First-principles data

DFT (PBEsol) gives La2Yb2Se5S in Cm a bulk modulus of 70 GPa.

r²SCAN+rVV10 with HSE06 band edges predicts that orthorhombic NdBO3(011)/orthorhombic PdF4(100) (remark: 4f levels left out) has a valence offset (film less substrate) of 1.00 eV and a conduction offset (film less substrate) of 4.47 eV.

r²SCAN+U gives CaTi3O(PO4)3 in P21/m an elastic constant (C46) of 8.3 GPa.

r2SCAN meta-GGA gives SrGeP2O8 in C2/m (+1% uniaxial strain along [010]) a calculated smallest direct gap of 5.367 eV.